Computed values

rev-vdW-DF2 predicts that manganese bromide (MnBr2) (C2/m) has a unit cell volume (6 atoms) of 157.2 Å³ and a volume per atom of 26.20 Å³.
DFT-HSE06 gives Cd3HgS2Te2 (R3m) a unit cell volume (hexagonal axes) of 725.9 Å³ and a number of formula units Z of 3.
DFT-PBEsol gives β-N4Si3 a unit cell volume of 146.7 Å³ and a number of atoms in the cell of 14.
DFT-r2SCAN gives InB2P3 (P3m1) a unit cell volume (Z = 1) of 96.12 Å³.
SevenNet-l3i5 (machine-learned potential) gives Ta2Co3Cu intermetallic (R-3m) a unit cell volume (hexagonal axes, 18 atoms) of 233.8 Å³ and a volume per atom of 12.99 Å³.
DFT-PBEsol gives TaWMo2N2 (P21/m) a unit cell volume (Z = 2) of 143.6 Å³.
AM05 predicts that wurtzite InSb has a unit cell volume of 141.6 Å³, a number of atoms in the cell of 4 and a volume per atom of 35.40 Å³.
DFT-r2SCAN predicts that lanthanum iron gold nitride (La2FeAuN) (P4/mmm) has a unit cell volume (5 atoms) of 104.7 Å³.